First-principles data

Calculations on hole carriers in Na₂UTeO₇ (space group Ama2, no. 40) with r2SCAN+SOC (remark: The holes are so heavy that they may hop rather than move in bands, which the calculation assumes) yield a highest power factor normalised by the relaxation time at 300 K of 8.5 ×10¹⁰ W/(m K² s), a highest power factor normalised by the relaxation time at 600 K of 9.7 ×10¹⁰ W/(m K² s) and a highest power factor normalised by the relaxation time at 900 K of 9.3 ×10¹⁰ W/(m K² s).

With r2SCAN, we obtain for PbTcO3 (space group Fd-3m) a square root of the per-axis mean-square displacement (MSD) of Pb at 0 K of 0.039 Å, a square root of the per-axis mean-square displacement (MSD) of Tc at 0 K of 0.030 Å and a square root of the per-axis mean-square displacement (MSD) of O at 0 K of 0.057 Å.

With r2SCAN, we obtain for Mg₂Au₄ZnAl (space group R-3m, no. 166) an electric field gradient asymmetry η at the aluminum nucleus of 0.00, an unsigned quadrupole coupling constant (QCC) of Al of 0.586 MHz and a highest-frequency Al NQR line of 0.176 MHz.

With r2SCAN, we obtain for the (001) surface of TaAs2 (space group C2/m) (ending in As over Ta) a surface energy of 1.52 J/m^2.